{"formula": "Ru3Ag", "sg": "P4/mmm", "xc": "MACE-MPA-0 (machine-learned potential)", "lowest optical phonon at the zone centre (negative if imaginary) [cm⁻¹]": 86.90}
{"formula": "HgGa₂O₄", "sg": "Fd-3m, no. 227", "case": "temperature: 300", "xc": "PET-OMAD, anharmonic (SCPH), static frequency at 300 K, on a structure that the potential relaxed and DFT didn't", "static frequency of the lowest optical mode at Γ at 300 K by SCPH in a learned potential [cm⁻¹]": 79}